Y2Cu2Sn (space group P2/m)
functional: HISS
V/N: 21.5 Å³ per atom

AgAuCuSn (001) (space group #11), 10.4 Å thick layer
functional: DFT-PBEsol
γ_surf: 0.72 J/m2

YHgTl (space group #164)
functional: DFT-r2SCAN
mean atoms-in-molecules (AIM) basin volume for Y: 18.0 Å3
mean atoms-in-molecules (AIM) basin volume for Hg: 27.9 Å3
mean atoms-in-molecules (AIM) basin volume for Tl: 31.5 Å3

TiAsO4 (space group #8)
functional: DFT-HSE06
calculated electronic band gap: 4.12 eV